{"formula": "LuHO", "sg": "Pnma, no. 62", "xc": "r2SCAN", "unit cell volume [Å³]": 138.6, "number of formula units Z": 4, "volume per atom [Å³]": 11.55}
{"formula": "UO2(O2)·4H2O", "sg": "C2/c, no. 15", "xc": "r2SCAN", "unit cell volume [Å³]": 665.0, "number of formula units Z": 4, "volume per atom [Å³]": 9.780}